When Sr6AlGaO2 in Fm-3m is calculated with HSE06, the unit-cell volume is 1094 Å³, the number of formula units Z is 4 and the volume per atom is 27.35 Å³.

We ran MACE-MPA-0 (machine-learned potential) on monoclinic CaZn3Te4 in Pm and found that its cell volume is 266.2 Å³ and its number of atoms in the cell is 8.

We ran PBEsol+D3(BJ) on trigonal Ga3P2As in P3m1 and found that its unit cell volume is 125.1 Å³, its number of atoms in the cell is 6 and its volume per atom is 20.85 Å³.

We ran r2SCAN on trigonal Ru3Cu2Ag in P3m1 and found that its cell volume is 82.23 Å³, its number of formula units Z is 1 and its volume per atom is 13.70 Å³.

When rhombohedral CsIBr6 in R-3m is calculated with PBEsol, the volume of the unit cell (hexagonal axes) is 860.6 Å³ and the number of atoms in the cell is 24.

We ran HSE06 on tetragonal zinc silicate in I-42m and found that its unit cell volume is 175.3 Å³ and its number of formula units Z is 2.

We ran PBE on orthorhombic cobalt monoboride in Pnma and found that its volume of the conventional unit cell is 62.22 Å³ and its number of atoms in the cell is 8.

We ran PBEsol on rocksalt sodium fluoride and found that its volume of the conventional unit cell is 100.2 Å³, its number of formula units Z is 4 and its volume per atom is 12.53 Å³.

We ran r²SCAN+rVV10 on monoclinic ZrSiSe4 in C2/m and found that its volume of the conventional unit cell (Z = 4) is 630.2 Å³.

When rhombohedral Hf2V3Cr in R-3m is calculated with MACE-MPA-0 (machine-learned potential) (remark: doubtful: it relaxed to a cell whose proportions differ from the given one's by over 8%), the conventional cell volume (hexagonal axes) is 287.0 Å³ and the number of atoms in the cell is 18.

We ran PBEsol on tetragonal Sc5ZrRh4 in P4/mmm and found that its unit cell volume is 174.3 Å³, its number of formula units Z is 1 and its volume per atom is 17.43 Å³.

We ran rVV10 on orthorhombic C26H18N4Ni in Cmc21 and found that its unit cell volume is 1803 Å³ and its number of atoms in the cell is 196.